[r²SCAN] calcite-type scandium borate (remark: doubtful): hole conductivity effective mass (directional harmonic mean) = 1.763 m0
[PBEsol] trigonal AlBGaP3 (P3m1): hole conductivity effective mass (directional harmonic mean) = 0.274 m0, arithmetic mean of the Voigt and Reuss shear moduli = 60.15 GPa, Hill Young's modulus E_H = 150.1 GPa, elastic stiffness c11 = 174.0 GPa, elastic stiffness c12 = 51.90 GPa
[GFN1-xTB (tight binding)] monoclinic B2NP (Cm): hole conductivity effective mass (directional harmonic mean) = 0.433 m0
[PBEsol] perovskite potassium magnesium hydride: hole conductivity effective mass (directional harmonic mean) = 0.649 m0, arithmetic mean of the Voigt and Reuss shear moduli = 34.00 GPa, Hill Young's modulus E_H = 78.19 GPa, elastic stiffness c11 = 73.75 GPa, elastic stiffness c12 = 18.94 GPa
[rev-vdW-DF2] GeF2 (Pnma), +3% uniaxial strain along [010], other dimensions held (remark: doubtful): hole conductivity effective mass (directional harmonic mean) = 5.774 m0
[SCAN] monoclinic GeO4Sn (P2/c), biaxially strained by -1% in the (001) plane (remark: doubtful): hole conductivity effective mass (directional harmonic mean) = 2.071 m0
[r²SCAN] ReTe4V, isolated sheet: hole conductivity effective mass (directional harmonic mean) = 1.048 m0
[PBEsol] trigonal AlBPSb (P3m1): hole conductivity effective mass (directional harmonic mean) = 0.275 m0, arithmetic mean of the Voigt and Reuss shear moduli = 57.92 GPa, Hill Young's modulus E_H = 143.4 GPa, elastic stiffness c11 = 181.0 GPa, elastic stiffness c12 = 49.79 GPa
[mBJ] antifluorite sodium selenide, at a pressure of 1 GPa (remark: doubtful): hole conductivity effective mass (directional harmonic mean) = 1.465 m0
[LAK] CdPbSnSe3 (P3m1): hole conductivity effective mass (directional harmonic mean) = 0.653 m0
[PBE] LiPO2 (P4mm): hole conductivity effective mass (directional harmonic mean) = 0.895 m0
[PBEsol] monoclinic AlCu2InO4 (P2/m): hole conductivity effective mass (directional harmonic mean) = 1.167 m0